First-principles data

formula  symmetry  theory  result
LiO3Pu  Pnma, orthorhombic  r²SCAN+U  sizes of spin moments (with spin-orbit coupling, Pu) 2.59 μB; net spin moment (with spin-orbit coupling) 2.85 μB per formula unit
CrPt2  I4/mmm  DFT (r2SCAN)  sizes of spin moments (with spin-orbit coupling, Cr) 2.81 μB
RbCeTeSe  R3m  r²SCAN+rVV10  sizes of spin moments (with spin-orbit coupling, Ce) 1.01 μB
Ca2FeRhSn4  Amm2  DFT (r2SCAN)  sizes of spin moments (with spin-orbit coupling, Fe) 2.63 μB; net spin moment (with spin-orbit coupling) 2.25 μB per formula unit
RaMnO2  P3121  r²SCAN+U  sizes of spin moments (with spin-orbit coupling, Mn) 3.82 μB
AlFeIrRh  F-43m, cubic  DFT (r2SCAN)  sizes of spin moments (with spin-orbit coupling, Fe) 3.42 μB; sizes of spin moments (with spin-orbit coupling, Rh) 0.66 μB; sizes of spin moments (with spin-orbit coupling, Ir) 0.59 μB; net spin moment (with spin-orbit coupling) 4.61 μB per formula unit
Cl6Na2W  P2_1/c, monoclinic  r²SCAN+U+rVV10  sizes of spin moments (with spin-orbit coupling, W) 1.24 μB
Co2Ni6Pt  C2/m  DFT (r2SCAN)  sizes of spin moments (with spin-orbit coupling, Co) 2.00 μB; sizes of spin moments (with spin-orbit coupling, Ni) 0.81 μB; sizes of spin moments (with spin-orbit coupling, Pt) 0.36 μB; net spin moment (with spin-orbit coupling) 8.54 μB per formula unit
Br8CrCs3Tl3  C2/m, monoclinic  r²SCAN+U+rVV10  sizes of spin moments (with spin-orbit coupling, Cr) 3.62 μB; net spin moment (with spin-orbit coupling) 4.00 μB per formula unit
HgO6PdRh2  Cmmm, orthorhombic  DFT (r2SCAN)  sizes of spin moments (with spin-orbit coupling, Rh) 0.24 μB; net spin moment (with spin-orbit coupling) 0.86 μB per formula unit
Br8Cs3CuTl3  C2/m, monoclinic  r²SCAN+rVV10  sizes of spin moments (with spin-orbit coupling, Cu) 0.51 μB
AsBa2BiEu2O  I4mm, tetragonal  r²SCAN+rVV10  sizes of spin moments (with spin-orbit coupling, Eu) 6.62 μB; net spin moment (with spin-orbit coupling) 13.93 μB per formula unit